First-principles data

With r2SCAN+rVV10, we obtain for K$_{2}$ReI$_{6}$ (potassium rhenium iodide) (P2$_{1}$/c) (absolute temperature 300 K) an upper cut-off frequency enclosing 50% of the integrated spectral thermal conductivity κ(ω) of 16 cm⁻¹ and an upper cut-off frequency enclosing 90% of the integrated spectral thermal conductivity κ(ω) of 70 cm⁻¹.